Within DFT (r2SCAN), orthorhombic Cu2IrS4 (Imma) is found to have a position of the reflectivity dip of 610 nm and a reflectance R(λ_dip) of 29 %.
rhombohedral MnHfO3(10-17) surface (R-3) (O termination above Mn, O and HfO, from the bulk band edges) was studied in r2SCAN+U, where its E_vac − E_CBM equals 1.97 eV.
Y2MnRu2 (Immm) was studied in DFT (LDA), where its average DOS within approximately ±0.2 eV of the Fermi level equals 1.067 states/eV per atom, its near-EF spin polarization equals 5.48 % and its maximum local spin moment equals 3.038 μ_B.
K3SmAs2S8 (C2/c) was studied in r2SCAN and r2SCAN+rVV10, where its optical dielectric constant equals 4.05, its ionic part of the relative permittivity equals 5.25, its index of refraction (n) equals 2.01, its birefringence equals 0.203, its electronic zero-frequency reflectivity R(0) equals 0.113 and its high-frequency polarizability α∞ equals 45.4 Å³ per formula unit.
monoclinic ScTaNb2C4 (P2/m) was studied in DFT (r2SCAN), where its N(EF) including spin-orbit coupling equals 0.29 per eV per atom and its cohesive energy Ec including the spin-orbit interaction equals 7.59 eV per atom.
Ti5Fe4Sb4 (R3m) was studied in DFT (r2SCAN), where its net magnetization equals 0.00 μB/atom.
Within BEEF-vdW, tetragonal Mg2ScSn (P4/mmm) (at 2 gigapascals) (remark: without LO-TO splitting) is found to have a maximum zone-center phonon frequency (no LO-TO splitting) of 278 cm⁻¹.
Within DFT-PBEsol, tetragonal LaCu2GaGe(100) surface (P4/nmm) (6.3 Å thin film) is found to have a theoretical E_gap of 0.00 eV.
PbCr5Se8 (C2/m) was studied in DFT (r2SCAN), where its band center ε_4p − EF of occupied Se states equals -3.61 eV.
Interstitial Se in CdZnSe2 (R3m) (in the growth that favours it most) was studied in r2SCAN+rVV10 with HSE06 band edges, where its defect formation energy with EF halfway between the VBM and CBM equals 1.51 eV.
cubic Ca2Rh2O7 (Fd-3m) was studied in DFT (r2SCAN) (remark: metallic, and in good metals electrons carry most of the heat), where its ratio of bulk to shear moduli (K/G) equals 2.03, its longitudinal elastic wave velocity (vl) equals 7.32 km/s, its transverse sound velocity equals 3.99 km/s, its Debye velocity equals 4.45 km/s, its Debye temperature equals 579 K and its minimum lattice thermal conductivity equals 1.6 W/(m·K).
Within DFT (r2SCAN), Ac6PuO12 (R-3) is found to have an effective valence band density of states (300 K) of 5.2e+20 cm⁻³, a valence-band separation Ev1 − Ev2 within the VBM spin channel of 0.58 eV and an energy separation between the spin-up and spin-down valence-band maxima of 0.67 eV.
rhombohedral SmScAs2 (R-3m) was studied in DFT-PBEsol, where its V/N equals 22.7 Å3/atom.
triclinic Sr3LaTi2O8 (P1) was studied in r2SCAN+U, where its per-atom electron population of the occupied O(2p) states equals 5.1 and its oxygen 2p band centre (filled states only, valence band top at zero) equals -4.83 eV.
Within r2SCAN+U+rVV10, monoclinic RbCoRhCl6 (C2) is found to have a net magnetization of 0.33 μB/atom.
Within DFT (r2SCAN), orthorhombic Mg3Ni (Pnma) is found to have an unscreened plasma energy of the conduction electrons of 4.80 eV, a minimum Drude plasma frequency over polarization directions of 4.13 eV, a position of the lowest plasmon resonance of 11.35 eV, a −ε1/ε2 at 633 nm of 0.61, a solar-weighted absorptance of an optically thick sample of 26 % and a T_lum (film thickness 10 nm) of 20 %.
Within DFT (r2SCAN), rhombohedral ordered YP0.8Sb0.2 (R-3m) is found to have a V/N of 24.1 Å3/atom.
rhombohedral Sc3Ni8In (R3m) was studied in DFT (r2SCAN), where its enthalpy of formation equals -0.44 eV per atom.
orthorhombic Cs5SbS4Br2 (Amm2) was studied in r2SCAN+rVV10, where its mh* (∥ a) equals 2.0 mₑ, its mh* along b equals 15 mₑ and its c-axis hole effective mass equals 25 mₑ.
Cu3FeSc3RhO9 (P3m1) was studied in r2SCAN+U, where its net magnetization equals 0.00 μB/atom.
orthorhombic WMoRuRh (Pmmm) was studied in DFT (r2SCAN), where its reflectance at 450 nm equals 62 %, its reflectance at 550 nm equals 63 %, its reflectance at 633 nm equals 65 % and its reflectance at 650 nm equals 65 %.
trigonal KYTe2 (P-3m1) was studied in DFT (r2SCAN), where its V/N equals 36.2 Å3/atom.
orthorhombic AgBiZrS4 (Imma) (at a temperature of 300 K) was studied in DFT (r2SCAN), where its a-axis lattice thermal conductivity of a single 100 nm grain equals 1.3 W/(m·K), its phonon thermal conductivity in the b direction inside one 100 nm grain equals 1.2 W/(m·K) and its lattice thermal conductivity along the c axis within a single 100 nm grain equals 1.2 W/(m·K).
Within r2SCAN+rVV10 and r2SCAN, tetragonal MgGa2Te4 (I-42m) is found to have an electron Fröhlich parameter αe of 0.259, an Eb (electron polaron) of 7.0 meV, an e⁻ polaron eff. mass of 0.15 mₑ, a dimensionless Fröhlich hole–phonon coupling constant of 0.540 and a hole polaron stabilization energy of 15 meV.